DFT results

DFT (r2SCAN) predicts that tetragonal As4 Au3 La2 Pd1 (P-4m2) has a shortest Au–As bond length of 2.49 Å, a shortest Pd–As bond length of 2.63 Å and a shortest La–Pd bond length of 3.38 Å.
DFT (r2SCAN) predicts that orthorhombic Ni6 Sc1 Zr5 (Immm) has a shortest Sc–Ni bond length of 2.63 Å and a shortest Zr–Ni bond length of 2.68 Å.
DFT (r2SCAN) gives YMn4Fe8 (I4/mmm) a Mn–Mn nearest-neighbor distance of 2.35 Å, a Fe–Fe nearest-neighbor distance of 2.41 Å, a shortest Mn–Fe bond length of 2.47 Å and a shortest Y–Fe bond length of 3.11 Å.
DFT (r2SCAN) predicts that monoclinic Cr1 Zn2 (C2/m) has a Cr–Cr nearest-neighbor distance of 2.64 Å, a Zn–Zn nearest-neighbor distance of 2.67 Å and a shortest Cr–Zn bond length of 2.68 Å.